{"formula": "pseudobrookite-type aluminium titanate", "xc": "r²SCANh", "formation energy per atom [eV/atom]": -3.3, "lab value": "formation enthalpy = -2625.5 kJ/mol (298 K)"}
{"formula": "CmNbO4", "sg": "P2/c", "xc": "r2SCAN", "formation energy per atom [eV/atom]": -3.3}
{"formula": "LaBr2F", "sg": "P63/mmc", "xc": "r²SCAN+rVV10", "formation energy per atom [eV/atom]": -3.1}
{"formula": "Be2Rh3Tb", "sg": "P6/mmm", "xc": "r2SCAN", "formation energy per atom [eV/atom]": -0.7}
{"formula": "MoYB4", "sg": "P6/mmm", "case": "NM calculation", "xc": "r2SCAN", "formation energy per atom [eV/atom]": -0.5}
{"formula": "ScSi2O6", "sg": "P-1", "xc": "r2SCAN", "formation energy per atom [eV/atom]": -3.0}
{"formula": "Ga4In2As3Sb3", "sg": "P3m1", "xc": "r²SCAN+SOC", "formation energy per atom [eV/atom]": -0.3}
{"formula": "Ge3Si2C", "sg": "I-4m2", "xc": "r2SCAN", "formation energy per atom [eV/atom]": 0.4}